{"compound": "VMnFe", "space_group": "P4/nmm, #129", "method": "LDA", "remark": "doubtful: the cell isn't fully relaxed", "unit cell volume (6 atoms) [Å³]": 64.74}
{"compound": "CeTe3", "space_group": "Cmcm, #63", "method": "optB88-vdW", "unit cell volume (Z = 4) [Å³]": 510.2}
{"compound": "Rb2ThO3", "space_group": "C2/m", "method": "PBE", "cell volume V [Å³]": 498.2, "number of atoms in the cell": 24, "volume per atom [Å³]": 20.76}
{"compound": "Ag2HfTeO6", "space_group": "R3, #146", "method": "PBEsol", "volume of the unit cell (hexagonal axes, 30 atoms) [Å³]": 408.1}
{"compound": "Sc2In3AlN6", "space_group": "Pmmm, #47", "method": "PBE", "unit cell volume [Å³]": 141.9, "number of atoms in the cell": 12}
{"compound": "LaIrGeN", "space_group": "P4/nmm, #129", "method": "r2SCAN", "cell volume V (8 atoms) [Å³]": 139.8, "volume per atom [Å³]": 17.48}
{"compound": "Ne", "space_group": "Pm-3n, #223", "method": "LDA", "volume of the unit cell [Å³]": 119.8, "number of atoms in the cell": 8}
{"compound": "TiWMoNi", "space_group": "F-43m", "method": "PBE", "volume of the conventional unit cell [Å³]": 237.1, "number of formula units Z": 4}
{"compound": "CrPdAgAu", "space_group": "Pmmm, #47", "method": "PBEsol", "volume of the unit cell (Z = 1) [Å³]": 62.29, "volume per atom [Å³]": 15.57}
{"compound": "YMn2Pd9", "space_group": "P4/mmm, #123", "method": "r2SCAN", "unit cell volume [Å³]": 187.7, "number of formula units Z": 1}
{"compound": "LiPdPSe4", "space_group": "I4/mcm", "method": "r2SCAN", "cell volume [Å³]": 703.6, "number of formula units Z": 4}
{"compound": "Lu4SiSe3", "space_group": "I4/mmm, #139", "method": "r2SCAN", "cell volume V (Z = 2) [Å³]": 361.4}
{"compound": "B2 CoGa", "space_group": "Pm-3m, #221", "method": "r2SCAN", "unit-cell volume (Z = 1) [Å³]": 22.98}
{"compound": "CoNi5Zn6", "space_group": "Cmmm, #65", "method": "r2SCAN", "cell volume (24 atoms) [Å³]": 277.4, "volume per atom [Å³]": 11.56}
{"compound": "Ag2CdPbS3Te", "space_group": "Cm, #8", "method": "HSE06", "cell volume V (16 atoms) [Å³]": 440.5}
{"compound": "Ni3Pd3Ga2", "space_group": "Pmmm, #47", "method": "PBEsol", "cell volume V (8 atoms) [Å³]": 102.0}
{"compound": "CaSnSb", "space_group": "P4/nmm", "method": "r2SCAN+rVV10", "volume of the conventional unit cell (Z = 2) [Å³]": 184.3, "volume per atom [Å³]": 30.71}
{"compound": "rock-salt NbC", "method": "LDA", "conventional cell volume [Å³]": 86.90, "number of atoms in the cell": 8}
{"compound": "In4Hf3O12", "space_group": "P-1", "method": "r2SCAN", "conventional cell volume (Z = 1) [Å³]": 233.5, "volume per atom [Å³]": 12.29}
{"compound": "Cu3Li", "space_group": "Pm-3m", "method": "PBEsol", "cell volume V [Å³]": 46.33, "number of atoms in the cell": 4}
{"compound": "SiGa", "space_group": "F-43m, #216", "method": "RPBE", "cell volume V (8 atoms) [Å³]": 190.3, "volume per atom [Å³]": 23.79}
{"compound": "CoFePt2", "space_group": "I-4m2, #119", "method": "HSE06", "remark": "not the ground state", "unit-cell volume (8 atoms) [Å³]": 114.3, "volume per atom [Å³]": 14.29}
{"compound": "Tm5Pd2Tl", "space_group": "I4/mcm, #140", "method": "r2SCAN", "unit-cell volume (32 atoms) [Å³]": 785.0}
{"compound": "CO2", "space_group": "Pa-3, #205", "method": "r2SCAN+D3(BJ)-ATM", "unit cell volume (12 atoms) [Å³]": 167.0}
{"compound": "Ca2MgPAs", "space_group": "Cmc2_1, #36", "method": "PET-MAD-S 1.6+D3(BJ) (machine-learned potential)", "unit cell volume (20 atoms) [Å³]": 477.5, "volume per atom [Å³]": 23.87}
{"compound": "Al2S3", "space_group": "Pna2_1, #33", "method": "PBEsol", "unit cell volume [Å³]": 721.6, "number of formula units Z": 8}
{"compound": "LiCaP", "space_group": "P-62m, #189", "method": "LAK", "unit cell volume [Å³]": 175.0, "number of formula units Z": 3, "volume per atom [Å³]": 19.45}
{"compound": "AgCO3", "space_group": "R-3c, #167", "method": "r2SCAN", "volume of the unit cell (hexagonal axes) [Å³]": 342.0, "number of atoms in the cell": 30}
{"compound": "CaZrP2", "space_group": "R-3m, #166", "method": "r2SCAN", "unit cell volume (hexagonal axes, Z = 3) [Å³]": 255.4}
{"compound": "Sn2Se3Te", "space_group": "P-6m2", "method": "r2SCAN+rVV10", "volume of the unit cell [Å³]": 314.1, "number of atoms in the cell": 12}
{"compound": "Zr2IClBr4", "space_group": "Amm2, #38", "method": "r2SCAN+D3(BJ)", "unit cell volume [Å³]": 514.6, "number of atoms in the cell": 16}
{"compound": "Cs2V2O5", "space_group": "C2/m, #12", "method": "r2SCAN", "cell volume (Z = 2) [Å³]": 313.9}